IrCuGa (P6̄m2) by DFT-r2SCAN -> formation energy per atom -0.2 eV per atom
CsScVBr₆ (P312) by r2SCAN+U+rVV10 -> mean atomic spin moment of vanadium including its induced spin density 3 μB
Au₁₄ZnSn (P4/mmm) by DFT-r2SCAN -> Au 5d PDOS at E_F (states/eV/Au atom) 0.094, Zn 3d PDOS at E_F (states/eV/Zn atom) 0.004, Sn 5s PDOS at E_F (states/eV/Sn atom) 0.17, Sn 5p PDOS at E_F (states/eV/Sn atom) 0.44
cobalt distannide (I4/mcm), uniaxial strain ∥ [100]: -1.2% by PET-OMat-S (machine-learned potential) -> lowest q = 0 optical phonon frequency ν_opt (minus sign if imaginary) 97.18 cm⁻¹
YCu₂O₄ (I4₁/a) by r2SCAN shifted to the HSE06 gap -> n_o(589 nm) 3.33, n_c(589 nm) 3.96
inverse weberite MnGaF₅·2H₂O by r2SCAN+U -> shear modulus G 30.3 GPa, Young's modulus (Y) 78.1 GPa, lateral contraction ratio ν 0.29, volumetric mass density 3.18 g/cm^3, incompressibility K 58.3 GPa, A^U 0.51
LaAu4In3 (P4/mmm) by DFT-HSE06 -> calculated band-gap energy 0.0 eV
Sr₆Al₂Bi (Immm) by DFT-r2SCAN -> total spin mag. moment incl. SO coupling 1.10 μB per formula unit
C5H4O4N2 (P21) by r2SCAN+SOC -> energy separation of the spin-split valence bands 0.00 meV, magnitude of the conduction-band spin splitting 0.00 meV
MgSb₂Te₄ (R3̄m), hole-type charge carriers by r2SCAN+SOC (remark: The undoped crystal's own electrons and holes change the coefficient by 10 μV/K or more up to 10¹⁸ per cm³ at 600 K and up to 10¹⁹ at 900 K, and the second set's often at heavier doping and lower temperature too. Those values, of which some even have their sign reversed, hang on the gap, and on giving electrons and holes the same relaxation time. r2SCAN usually makes a gap too narrow. HSE06 gives these bands a gap of 0.48 eV) -> thermoelectric power at 900 K and a carrier density of 1e+18 cm⁻³ -107 μV/K, thermoelectric power at 900 K and a carrier density of 1e+19 cm⁻³ 161 μV/K, thermoelectric power at 900 K and a carrier density of 1e+20 cm⁻³ 205 μV/K, thermoelectric power at 900 K and a carrier density of 1e+21 cm⁻³ 150 μV/K
CoCr₃(PO₄)₄ (Pm) by r2SCAN+U -> saturation magnetization 0.22 T
Hf2CSn MAX phase (P63/mmc), +6.75% shear strain between [1-100] and [0001] by PET-OMat-S (machine-learned potential) (remark: without LO-TO splitting) -> highest phonon wavenumber at q = 0 (without LO–TO splitting) 608 cm⁻¹
Rb₂PtAs₂ (Cmcm), hole-type charge carriers by r2SCAN+SOC (remark: The undoped crystal's own electrons and holes change the coefficient by 10 μV/K or more up to 10¹⁹ per cm³ at 600 K and up to 10²⁰ at 900 K, and the second set's often at heavier doping and lower temperature too. Those values, of which some even have their sign reversed, hang on the gap, and on giving electrons and holes the same relaxation time. r2SCAN usually makes a gap too narrow) -> thermoelectric power at 600 K and a carrier density of 1e+18 cm⁻³ 166 μV/K, thermoelectric power at 600 K and a carrier density of 1e+19 cm⁻³ 455 μV/K, thermoelectric power at 600 K and a carrier density of 1e+20 cm⁻³ 282 μV/K, thermoelectric power at 600 K and a carrier density of 1e+21 cm⁻³ 67 μV/K
Y2AuZn16 (R3m) by DFT-r2SCAN -> formation energy per atom -0.3 eV per atom
LaCuTeSe (P2₁/c) by r2SCAN+rVV10 -> effective mass of holes at an angle of 10° to [101] 0.28 m_0, hole effective mass along the b axis 0.68 m_0, effective mass of holes at an angle of 18° to [101̄] 0.74 m_0
Sr2NiTeO6 (Fm-3m) by r2SCAN+U -> avg. Bader charge (Sr) 1.65 e, avg. Bader charge (Ni) 1.42 e, avg. Bader charge (Te) 3.46 e, avg. Bader charge (O) -1.36 e
mitrofanovite Pt₃Te₄, one platinum and one tellurium atom with their lattice sites swapped, charge: 0 by r2SCAN+rVV10 -> swap energy ΔE_swap for two nearby atoms 2.60 eV
CsGaH₄ (Pnma) by DFT-r2SCAN -> shear modulus G 5.0 GPa, Young's modulus (Y) 12.7 GPa, lateral contraction ratio ν 0.28, volumetric mass density 2.96 g/cm^3, incompressibility K 9.4 GPa, A^U 0.66
CoRuF₆ (R3̄) by r2SCAN+U shifted to the HSE06 gap -> RI (long-wavelength limit) 1.73, ε_∞ 3.01, n(589 nm) 1.79, long-wavelength birefringence 0.034, birefringence (λ = 589 nm) 0.040, direct-transition absorption onset at α = 1 × 10⁴ cm⁻¹ 2.42 eV
Sr₂ZnAs₂ (Cmc2₁) by r2SCAN and r2SCAN+rVV10 -> ε_∞ 9.06, ionic contribution to the dielectric constant 7.34, refractive index (RI) 3.01, birefringence Δn 0.068, optical reflectivity at photon energies below E_g 0.251, high-frequency polarizability α_∞ 23.3 Å³ per formula unit
Rh₃Mn/amorphous Al₂O₃ interface by DFT-r2SCAN (remark: a learned potential made the glass) -> metal work function after separation from the dielectric 4.617 eV, W_sep (unrelaxed) 1.537 J m-2
AcS (Fm-3m) by r2SCAN+rVV10 -> visible transmittance T_vis at a film thickness of 10 nm 83 %, mean imaginary part of the interband dielectric function from 800 to 2500 nm 2.8
CsNaZn₂P₂ (P4mm) by PET-OMat-S (machine-learned potential) -> formation energy per atom -0.4 eV per atom
Cd₂Mg₂SeTe₃ (P3m1) by DFT-r2SCAN -> lowest q = 0 optical phonon frequency ν_opt (minus sign if imaginary) 25.04 cm⁻¹